Mn5O8 [C2/m], (100) face | DFT (r2SCAN) | E_surf: 0.84 J m-2
Sr2Au3Bi [P2_1/m], (100) face | DFT (PBEsol) | E_surf: 0.66 J m-2
LaCuZnGa2 [I-4m2], (100) surface, 6.4 Å film | r2SCAN+SOC | E_surf: 1.34 J m-2
TaNbC [P3m1], (11-20) face, film 7.8 angstroms in thickness | MS-B86bl (remark: doubtful: it includes the strain energy of another functional's geometry) | E_surf: 3.31 J m-2
ScTi5N3 [C2/m], (001) face | DFT (PBEsol) | E_surf: 1.98 J m-2
hexagonal InGaO3, (21-30) face | DFT (r2SCAN) | E_surf: 1.36 J m-2
Th5Bi3 [P6_3/mcm], (10-10) face, Bi termination above Th | r2SCAN+rVV10 | E_surf: 1.07 J m-2
La2IrSi [Amm2], (001) face | DFT (r2SCAN) | E_surf: 0.69 J m-2
SrMn2Co2Ge3 [P4mm], (101) face | DFT (r2SCAN) | E_surf: 0.82 J m-2
CaPbMgTe3 [P3m1], (01-11) face | r2SCAN+rVV10 | E_surf: 0.48 J m-2
Ti4PtZn [P4/mmm], (110) surface, 8.8 Å film | r2SCAN+SOC | E_surf: 2.05 J m-2
Fe3MoO6 [Ia-3], (211) face | DFT (r2SCAN) | E_surf: 1.01 J m-2
Hg2GeTe4 [I-4], (110) face | r2SCAN+D4 | E_surf: 0.39 J m-2
Ta4MoFe [P4/mmm], (103) surface, ending in Ta4MoFe over Ta4MoFe | DFT (r2SCAN) | E_surf: 2.73 J m-2
ScCuGe [P-62m], (11-21) surface | DFT (r2SCAN) | E_surf: 1.48 J m-2
MgInPSe [R3m], (01-15) face | r2SCAN+rVV10 (remark: may be polar) | E_surf: 0.97 J m-2
NbRh2 [Cmmm], (001) face, half a plane of Nb2Rh termination above 3 Rh | DFT (r2SCAN) | E_surf: 2.87 J m-2
N-melilite (Y2Si3O3N4), (001) face | DFT (r2SCAN) (remark: may be polar) | E_surf: 3.15 J m-2
BNO4 [P21], (001) surface | r2SCAN+rVV10 | E_surf: 0.18 J m-2
Li6Mg2ZnSi3Te12 [I-4], (105) face | DFT (r2SCAN) (remark: may be polar) | E_surf: 0.39 J m-2
ScGaO3 [P6_3cm], (11-20) face, Ga3O5 termination above O | DFT (r2SCAN) | E_surf: 1.14 J m-2
MgZnS2 [Pnma], (010) face, film 5.5 angstroms in thickness | SevenNet-0 (machine-learned potential) | E_surf: 0.70 J m-2
Mn4GeAs [P4mm], (001) face | DFT (r2SCAN) | E_surf: 0.89 J m-2
YCoC [P4_2/mmc], (001) face, half a plane of CoC termination above Y | DFT (r2SCAN) | E_surf: 1.92 J m-2
Sc2S3 (scandium(III) sulfide) [Fddd], (010) face, film 5.1 angstroms in thickness | HISS (remark: doubtful: it includes the strain energy of another functional's geometry) | E_surf: 0.53 J m-2
LaPdZnSi2 [I-4m2], (114) face | DFT (r2SCAN) | E_surf: 1.38 J m-2
TlMoO2(PO4) [Fddd], (111) face | DFT (r2SCAN) | E_surf: 0.34 J m-2
TiNb5C4 [C2/m], (001) face, half a plane of Nb termination above Nb and C | DFT (r2SCAN) | E_surf: 2.76 J m-2
CrB-type YCo, (010) face | DFT (r2SCAN) | E_surf: 0.79 J m-2
Ba4CoNbO8 [Cmmm], (010) face, O termination above Ba2O | r2SCAN+U | E_surf: 0.47 J m-2
OsSi2P4 [P1], (1-11) face | DFT (r2SCAN) | E_surf: 1.31 J m-2
Ba4PtTi2O10 [Cmce], (010) surface, ending in BaO over Ti | DFT (r2SCAN) | E_surf: 0.78 J m-2